With r²SCAN, we obtain for Mo$_2$Rh$_{15}$Pd (P$\bar{6}$m2) a unit-cell volume (Z = 1) of 250.9 Å³ and a volume per atom of 13.94 Å³.
With GGA-PBE, we obtain for Cs3MnS4 (P-421c) a unit-cell volume of 585.4 Å³ and a number of atoms in the cell of 16.
Calculations on SnGeS$_3$ (P2$_1$/c) with optB88-vdW yield a unit-cell volume of 499.8 Å³ and a number of atoms in the cell of 20.
Calculations on SrCu$_2$In$_2$ (I4/mmm) with r²SCAN yield a unit-cell volume of 221.0 Å³, a number of atoms in the cell of 10 and a volume per atom of 22.10 Å³.
With r²SCAN, we obtain for Ba$_3$Rh$_2$RuO$_9$ (R3m) a unit-cell volume (hexagonal axes, Z = 3) of 623.2 Å³.
Calculations on Rb$_2$Ag$_2$HgCl$_6$ (R$\bar{3}$m) with r2SCAN+rVV10 yield a unit-cell volume (hexagonal axes, Z = 3) of 994.3 Å³.
Calculations on orthorhombic InVO$_4$ with r²SCAN yield a unit-cell volume (24 atoms) of 325.4 Å³.
Calculations on Rb$_2$PbO$_3$ (Cmc2$_1$) with PET-MAD-S 1.6 (machine-learned potential) yield a unit-cell volume of 492.3 Å³ and a number of formula units Z of 4.